Computed values

Formula	Symmetry	Functional	Remark	Result
Ag$_2$TeSe$_2$	#12	r2SCAN+rVV10	-	elastic constant C$_{11}$ 65.5 GPa; elastic constant C$_{12}$ 43.9 GPa; elastic constant C$_{13}$ 46.9 GPa; elastic constant C$_{22}$ 109 GPa; elastic constant C$_{23}$ 62.3 GPa; elastic constant C$_{33}$ 101 GPa
Ca3Mg2Al7	R-3m	r2SCAN	-	elastic constant C$_{11}$ 109 GPa; elastic constant C$_{12}$ 23.8 GPa; elastic constant C$_{13}$ 31.8 GPa; elastic constant C$_{33}$ 115 GPa; elastic constant C$_{44}$ 38.7 GPa; elastic constant C$_{14}$ -0.8 GPa
Er$_2$CoSi$_2$	#12	r2SCAN	-	elastic constant C$_{44}$ 80.7 GPa; elastic constant C$_{55}$ 66.2 GPa; elastic constant C$_{66}$ 86.5 GPa; elastic constant C$_{15}$ -7.3 GPa; elastic constant C$_{25}$ 0.7 GPa; elastic constant C$_{35}$ -0.7 GPa
MgCo3P8O24	C2	r2SCAN+U	-	elastic constant C$_{46}$ -5.0 GPa
BaAg$_2$SnSe$_3$S	#1	r2SCAN+rVV10	-	elastic constant C$_{24}$ 4.5 GPa; elastic constant C$_{25}$ -4.8 GPa; elastic constant C$_{26}$ -5.3 GPa; elastic constant C$_{34}$ 6.0 GPa; elastic constant C$_{35}$ -7.3 GPa; elastic constant C$_{36}$ -3.5 GPa
AgHgBr$_3$	#36	r2SCAN+rVV10	elastically unstable	elastic constant C$_{11}$ 29.6 GPa; elastic constant C$_{12}$ 18.3 GPa; elastic constant C$_{13}$ 20.9 GPa; elastic constant C$_{22}$ 22.1 GPa; elastic constant C$_{23}$ 11.1 GPa; elastic constant C$_{33}$ 36.4 GPa
CsGaH$_2$	#62	r2SCAN	-	elastic constant C$_{11}$ 23.3 GPa; elastic constant C$_{12}$ 7.9 GPa; elastic constant C$_{13}$ 10.8 GPa; elastic constant C$_{22}$ 55.3 GPa; elastic constant C$_{23}$ 8.8 GPa; elastic constant C$_{33}$ 19.0 GPa
SrN (strontium mononitride)	#12	r2SCAN	-	elastic constant C$_{44}$ 29.6 GPa; elastic constant C$_{55}$ 29.4 GPa; elastic constant C$_{66}$ 23.1 GPa; elastic constant C$_{15}$ 10.9 GPa; elastic constant C$_{25}$ -0.1 GPa; elastic constant C$_{35}$ 22.7 GPa